Q: What does HSE06 hybrid DFT give for monoclinic Ag2BeGeO4 [Pc]?
A: The net moment m per formula unit is 0.00 Bohr magnetons.

Q: What does HSE06 hybrid DFT give for L12 CrNi3 [Pm-3m] (remark: doubtful: the cell isn't fully relaxed)?
A: The total spin moment is 2.36 μB/formula unit.

Q: What does r2SCAN+rVV10 give for Tl3S2 [Pm]?
A: The magnetic moment is 0.00 μB per formula unit.

Task: estimate the r2SCAN meta-GGA result for cubic BaSrTiRuO6 [F-43m] (remark: doubtful: two programs disagree under PBEsol; another spin order may be lower).
Answer: magnetic moment 2.0 μB/formula unit

Task: estimate the r2SCAN meta-GGA result for cubic Th6InAl [Fm-3m].
Answer: total magnetic moment 0.00 μB per formula unit

Task: estimate the HSE06 hybrid DFT result for rhombohedral TiVMo2O6 [R3] (remark: doubtful; other calculations of this phase find no net moment).
Answer: magnetic moment per formula unit 3.0 μB

Q: What does r2SCAN meta-GGA give for rhombohedral KNa3GeNb2TeO12 [R3]?
A: The magnetic moment is 0.00 μB/formula unit.

Task: estimate the r2SCAN meta-GGA result for tetragonal KSr2PdH5 [I4/mcm].
Answer: total magnetic moment 0.00 μB/formula unit

Q: What does r2SCAN meta-GGA give for V3Cr3BP2 [P-62m]?
A: The net moment per formula unit is 0.10 μB.

Task: estimate the TASK result for orthorhombic CoSeBr [Pmmn].
Answer: magnetic moment 0.07 μB per formula unit

Task: estimate the r2SCAN meta-GGA result for cubic Ti8V3CrIr4 [Pm-3m] (remark: another spin order may be lower).
Answer: magnetic moment per formula unit 6.60 μB

Q: What does r2SCAN meta-GGA give for tetragonal Co3FeN4 [I-42m]?
A: The net magnetic moment is 1.30 μB/formula unit.

Task: estimate the r2SCAN meta-GGA result for tetragonal Li3Pt2H12 [P-4m2].
Answer: total spin moment per formula unit 0.00 μB

Q: What does r2SCAN+rVV10 give for CaHgTe2 [P-421m]?
A: The magnetic moment per formula unit is 0.00 μB.

Task: estimate the r2SCAN meta-GGA result for orthorhombic Y3Ni2Al9 [Immm].
Answer: magnetic moment 0.00 μB/formula unit

Q: What does r2SCAN+U give for monoclinic tetravanadium heptoxide [P2_1/c] (remark: the magnetic order is undecided)?
A: The magnetic moment is 0.00 μB per formula unit.

Q: What does r2SCAN meta-GGA give for tetragonal CsKMn2F6 [P4/mmm]?
A: The total spin moment is 0.00 μB/formula unit.

Task: estimate the r2SCAN meta-GGA result for rhombohedral Co3FeS8 [R-3].
Answer: total magnetic moment per formula unit 3.0 μB

Q: What does r2SCAN meta-GGA give for orthorhombic TaRhP [Pnma]?
A: The net moment m per formula unit is 0.00 Bohr magnetons.

Q: What does PBE+D3(BJ) give for trigonal W3VSSe7 [P3m1] (remark: another spin order may be lower)?
A: The magnetic moment is 0.85 μB/formula unit.

Q: What does r2SCAN+rVV10 give for tetragonal Cs2NaBiI6 [I4/m]?
A: The net magnetic moment is 0.00 μB per formula unit.

Q: What does r2SCAN meta-GGA give for orthorhombic SrCaVTaO6 [Pmmm] (remark: another spin order may be lower)?
A: The magnetic moment is 2.0 μB per formula unit.

Q: What does DFT (PBE) give for CaCrO2 [P4/mmm]?
A: The magnetic moment is 0.00 μB per formula unit.

Task: estimate the r2SCAN+rVV10 result for HgTi5S8 [C2/m] (remark: the magnetic order is undecided).
Answer: magnetic moment 0.00 μB per formula unit

Q: What does r2SCAN+U give for orthorhombic TiVO4 [Pmn2_1]?
A: The total magnetic moment is 1.00 μB per formula unit.

Task: estimate the r2SCAN meta-GGA result for rhombohedral Li2In3Ge3 [R-3m].
Answer: net moment m per formula unit 0.00 Bohr magnetons

Q: What does HSE06 hybrid DFT give for CrPd3 [Pm-3m] (remark: other calculations of this phase find no net moment)?
A: The magnetic moment is 3.26 μB/formula unit.

Task: estimate the r2SCAN meta-GGA result for triclinic La2MoO6 [P-1].
Answer: net moment 0.00 μB/formula unit

Q: What does r2SCAN meta-GGA give for Ba4Co2O7 [Cmce]?
A: The total spin moment is 0.00 μB per formula unit.

Q: What does r2SCAN+rVV10 give for orthorhombic Ba2HfWO7 [Ama2]?
A: The total magnetic moment is 0.00 μB per formula unit.

Q: What does r2SCAN meta-GGA give for V6AlAs [Pm-3]?
A: The net magnetic moment is 1.4 μB per formula unit.

Task: estimate the r2SCAN+rVV10 result for Rb2Co3Ni6In6Sn5 [R-3m].
Answer: magnetic moment 0.00 μB per formula unit